DFT results

According to r²SCAN, a (10-10)-oriented surface of hexagonal Hf5NiSn3 (P6_3/mcm) (remark: on (10−10), with the saddle 0.53 eV below the gas) has a r2SCAN activation energy for H2O dissociation from the gas phase of 0.00 eV.